Computed values

- Be2Mg5ZnS8 (C2): PBEsol unit cell volume (32 atoms) 631.7 Å³
- ScIrCu6 (Fm-3m): PET-MAD-S 1.6 (machine-learned potential) unit cell volume 410.9 Å³, number of formula units Z 4
- Pt3(NH3)2(As2)3 (P21/c): rev-vdW-DF2 unit cell volume 458.0 Å³, number of atoms in the cell 34
- delta-tungsten mononitride (P-6m2): optB88-vdW unit cell volume 20.63 Å³, number of atoms in the cell 2
- RuRh2Al3 (P4/mmm): r2SCAN unit cell volume (Z = 1) 79.22 Å³, volume per atom 13.20 Å³
- Rb2CaSnO4 (P2/m): r²SCAN+D3(BJ) unit cell volume 126.0 Å³, number of formula units Z 1, volume per atom 15.75 Å³
- orthorhombic LaScO3 (Pnma): r2SCAN unit cell volume 266.4 Å³, number of atoms in the cell 20
- cubic strontium hafnium oxide (Pm-3m): MACE-MPA-0 (machine-learned potential) unit cell volume (Z = 1) 70.99 Å³
- CaMg4In15 (P4/mmm): r2SCAN unit cell volume 491.6 Å³, number of formula units Z 1
- RuPd2NiSi4 (Pm): PBE unit cell volume (Z = 1) 112.0 Å³
- Sr3Sc3Ge2NbO14 (P321): HSE06 unit cell volume 329.3 Å³, number of atoms in the cell 23
- Ga6P2AsSb3 (Pmm2): PBEsol unit cell volume 294.3 Å³, number of formula units Z 1